Simulation summary

The Pd interstitial in wurtzite GaN was studied in HSE06 (remark: further charges may be stable), where its mean phonon energy ħω for electron capture at q = +1 equals 61 meV.

Within DD-RSH-CAM, the As interstitial in Al7BN8 (Cm, #8) is found to have an average vibrational quantum for hole capture by a center of charge 0 of 63 meV and a peak emission energy E_em for hole capture at charge 0 (if radiative) of 2.09 eV.